First-principles data

| Crystal | Space group | Theory | Result |
|---|---|---|---|
| Cl$_{6}$Cs$_{2}$LuRb | Fm$\bar{3}$m, cubic | r²SCAN+rVV10 | unit cell volume 1406 Å³; number of formula units Z 4 |
| AsPdTe$_{2}$Zr$_{2}$ | R3m, rhombohedral | DFT-r2SCAN | unit cell volume (hexagonal axes) 436.1 Å³; number of formula units Z 3 |
| Magnéli phase tetratitanium heptoxide | - | BEEF-vdW | unit cell volume (22 atoms) 239.1 Å³ |
| FNa$_{2}$ | P$\bar{3}$m1, trigonal | DFT-r2SCAN | unit cell volume 57.94 Å³; number of formula units Z 1 |
| ordered CoGa$_{0.5}$Al$_{0.5}$ | P4/mmm, tetragonal | DFT-PBE | unit cell volume 47.07 Å³; number of atoms in the cell 4; volume per atom 11.77 Å³ |
| BaGe$_{7}$N$_{10}$ | Pc, monoclinic | DFT-PBEsol | unit cell volume (Z = 2) 502.6 Å³ |
| ordered Zn$_{1.5}$Cd$_{0.5}$OSe | C2, monoclinic | DFT-PBEsol | unit cell volume (16 atoms) 277.1 Å³ |
| InKSe$_{2}$ | I$\bar{4}$2d, tetragonal | DFT-HSE06 | unit cell volume 536.2 Å³; number of atoms in the cell 16 |
| MgPbS$_{2}$ | I$\bar{4}$2d, tetragonal | SCAN+rVV10 | unit cell volume 443.1 Å³; number of formula units Z 4; volume per atom 27.70 Å³ |
| ordered In$_{0.625}$Ga$_{0.375}$P$_{0.5}$Sb$_{0.5}$ | Pm, monoclinic | MACE-MPA-0 (machine-learned potential) | unit cell volume 461.2 Å³; number of atoms in the cell 16; volume per atom 28.82 Å³ |
| AuClGaN | R3m, rhombohedral | vdW-DF | unit cell volume (hexagonal axes, 12 atoms) 203.1 Å³ |
| C$_{18}$H$_{18}$Br$_{2}$N$_{2}$O$_{2}$ | P$\bar{1}$, triclinic | r²SCAN+rVV10 | unit cell volume (Z = 1) 416.6 Å³; volume per atom 9.920 Å³ |
| BiNiPZr$_{2}$ | P6$_{3}$/mmc, hexagonal | MACE-MPA-0 (machine-learned potential) | unit cell volume (Z = 2) 193.1 Å³ |
| CuInSn | P4/nmm | DFT-r2SCAN | unit cell volume (Z = 2) 128.5 Å³ |
| Mg$_{2}$TiZn$_{6}$ | P6/mmm, hexagonal | DFT-r2SCAN | unit cell volume 142.5 Å³; number of formula units Z 1 |
| hexagonal-diamond Ge | P63/mmc | DFT-r2SCAN | unit cell volume (4 atoms) 91.19 Å³; volume per atom 22.80 Å³ |
| HfTe$_{4}$ | Ibam, orthorhombic | rev-vdW-DF2 | unit cell volume 661.8 Å³; number of formula units Z 4; volume per atom 33.09 Å³ |
| MgPdPtZn | F$\bar{4}$3m, cubic | DFT-r2SCAN | unit cell volume 234.9 Å³; number of formula units Z 4; volume per atom 14.68 Å³ |
| CsCuPoTe$_{3}$ | P2$_{1}$2$_{1}$2$_{1}$, orthorhombic | r²SCAN+rVV10 | unit cell volume (24 atoms) 844.3 Å³; volume per atom 35.18 Å³ |
| As$_{2}$O$_{9}$Si$_{3}$ | P6$_{3}$/m, hexagonal | DFT-r2SCAN | unit cell volume 380.2 Å³; number of atoms in the cell 28 |
| AlGa$_{2}$InP$_{4}$ | Amm2, orthorhombic | DFT-PBEsol | unit cell volume 343.2 Å³; number of formula units Z 2; volume per atom 21.45 Å³ |
| CSiSn$_{2}$ | R3m, rhombohedral | DFT-HSE06 | unit cell volume (hexagonal axes, 24 atoms) 466.2 Å³; volume per atom 19.42 Å³ |
| Cs$_{3}$I$_{5}$Li$_{2}$ | Imm2, orthorhombic | MACE-MPA-0 (machine-learned potential) | unit cell volume 886.3 Å³; number of formula units Z 2 |
| GePtSn | F$\bar{4}$3m, cubic | PET-MAD-S 1.6 (machine-learned potential) | unit cell volume (12 atoms) 245.5 Å³; volume per atom 20.46 Å³ |